Calculated properties

Formula; Space group; Case; Method; Remark; Average volume per atom [A^3/atom]
Zr4NiGaN2; P-6m2; +0.75% biaxial strain in the (0001) plane; DFT (PBEsol); -; 15
HfTiNb4; C2/m; 2 + 2 superlattice; HISS; doubtful: this method may have relaxed the cell to another structure than the given one; 19
RbCsAg3AuSb2; Cm; -; HISS+SOC; -; 39
Ca2CrTaO6; C2/m; -; r2SCAN+U; -; 12